According to PBEsol+DMFT, Ga$_{2}$ZnRh$_{4}$Li [P4/mmm, #123] has an electronic specific heat coefficient C$_{el}$/T of 7.968 mJ/(mol K²). At the PBEsol+DMFT level, Ni$_{5}$Pt$_{6}$Si [Cmmm, #65] shows an electronic specific heat coefficient C$_{el}$/T of 85.15 mJ/(mol K²). According to PBEsol+DMFT, NbTa$_{2}$C$_{3}$ [Amm2, #38] has an electronic specific heat coefficient C$_{el}$/T of 11.334 mJ/(mol K²). At the PBEsol+DMFT level, Mg2NbO3 [C2/m] shows an electronic specific heat coefficient C$_{el}$/T of 16.794 mJ/(mol K²). According to PBEsol+DMFT, Mo$_{3}$TaC$_{2}$N$_{2}$ [P3m1, #156] has an electronic specific heat coefficient C$_{el}$/T of 5.736 mJ/(mol K²). According to PBEsol+DMFT, GaNiY [P6$_{3}$/mmc, #194] has an electronic specific heat coefficient C$_{el}$/T of 6.993 mJ/(mol K²). According to PBEsol+DMFT, VZnHgGa [Amm2] has an electronic specific heat coefficient C$_{el}$/T of 9.064 mJ/(mol K²). According to PBEsol+DMFT, VNb$_{4}$CN$_{4}$ [P-6m2, #187] has an electronic specific heat coefficient C$_{el}$/T of 7.44 mJ/(mol K²). According to PBEsol+DMFT, HfRhP [Pnma] (-1.5% biaxial strain in the (001) plane) has an electronic specific heat coefficient C$_{el}$/T of 0.498 mJ/(mol K²). According to PBEsol+DMFT, NbN [Pm-3m] has an electronic specific heat coefficient C$_{el}$/T of 4.616 mJ/(mol K²). Experimentally, NbN (phase not stated) has a Sommerfeld coefficient of 2.6 mJ/(mol K²) (low-temperature specific heat). At the PBEsol+DMFT level, gamma′-Co$_{3}$Ta (under biaxial strain of +0.75% in the (001) plane) shows an electronic specific heat coefficient C$_{el}$/T of 11.724 mJ/(mol K²). At the PBEsol+DMFT level, the (110) surface of RhGaSb [F-43m] (4.3 Å film) shows an electronic specific heat coefficient C$_{el}$/T of 5.574 mJ/(mol K²). At the PBEsol+DMFT level, Ir$_{4}$NbMg$_{3}$ [P4/mmm, #123] shows an electronic specific heat coefficient C$_{el}$/T of 4.136 mJ/(mol K²). At the PBEsol+DMFT level, a (101)-oriented surface of Ru$_{2}$SrGe$_{2}$ [I4/mmm, #139] (d$_{slab}$ = 4.0 Å) shows an electronic specific heat coefficient C$_{el}$/T of 21.490 mJ/(mol K²). At the PBEsol+DMFT level, a (010)-oriented surface of Fe$_{3}$Si$_{4}$ [C2/m, #12] (d$_{slab}$ = 3.6 Å) shows an electronic specific heat coefficient C$_{el}$/T of 157.99 mJ/(mol K²). At the PBEsol+DMFT level, RhCs$_{2}$I$_{5}$ [P4/mmm, #123] shows an electronic specific heat coefficient C$_{el}$/T of 8.720 mJ/(mol K²). According to PBEsol+DMFT, Ru$_{3}$Sb [P6$_{3}$/mmc, #194] has an electronic specific heat coefficient C$_{el}$/T of 23.216 mJ/(mol K²). At the PBEsol+DMFT level, HfTiV2N4 [R3m] shows an electronic specific heat coefficient C$_{el}$/T of 21.080 mJ/(mol K²). According to PBEsol+DMFT, CoNi [Pmma, #51] (9 GPa) has an electronic specific heat coefficient C$_{el}$/T of 40.78 mJ/(mol K²). At the PBEsol+DMFT level, a (100)-oriented surface of CoWZrSi$_{2}$ [I-4m2, #119] (d$_{slab}$ = 5.6 Å) shows an electronic specific heat coefficient C$_{el}$/T of 15.820 mJ/(mol K²). At the PBEsol+DMFT level, GaRh$_{2}$Zr [Immm, #71] shows an electronic specific heat coefficient C$_{el}$/T of 2.704 mJ/(mol K²). At the PBEsol+DMFT level, Al$_{3}$Ni$_{2}$CoRu$_{2}$ [R3m, #160] shows an electronic specific heat coefficient C$_{el}$/T of 89.12 mJ/(mol K²). At the PBEsol+DMFT level, cubic MoBaO$_{3}$ shows an electronic specific heat coefficient C$_{el}$/T of 8.305 mJ/(mol K²). At the PBEsol+DMFT level, CaNi4Sb2 [P42/mnm] shows an electronic specific heat coefficient C$_{el}$/T of 22.512 mJ/(mol K²). At the PBEsol+DMFT level, AgTi$_{2}$ [I4/mmm, #139] (ε_[001] = -1.5%, uniaxial) shows an electronic specific heat coefficient C$_{el}$/T of 4.323 mJ/(mol K²). According to PBEsol+DMFT, a (111) thin film of RhIr$_{3}$ (around 9 Å in thickness) has an electronic specific heat coefficient C$_{el}$/T of 11.868 mJ/(mol K²). According to PBEsol+DMFT, Co$_{2}$RhIr$_{2}$ [Cmcm, #63] has an electronic specific heat coefficient C$_{el}$/T of 35.420 mJ/(mol K²). At the PBEsol+DMFT level, Ni$_{5}$Sn [P-62m, #189] shows an electronic specific heat coefficient C$_{el}$/T of 25.254 mJ/(mol K²). At the PBEsol+DMFT level, ReCoAs$_{2}$ [P6$_{3}$/mmc, #194] shows an electronic specific heat coefficient C$_{el}$/T of 6.052 mJ/(mol K²). According to PBEsol+DMFT, Nb$_{2}$Cu$_{3}$S$_{8}$ [P-3m1, #164] (lattice parameters set to Pd$_{3}$Nb$_{2}$S$_{8}$ values) has an electronic specific heat coefficient C$_{el}$/T of 27.86 mJ/(mol K²). At the PBEsol+DMFT level, PtMn$_{3}$ [R-3m, #166] shows an electronic specific heat coefficient C$_{el}$/T of 57.12 mJ/(mol K²). At the PBEsol+DMFT level, Pt$_{3}$Nb [P6$_{3}$/mmc, #194] shows an electronic specific heat coefficient C$_{el}$/T of 6.012 mJ/(mol K²).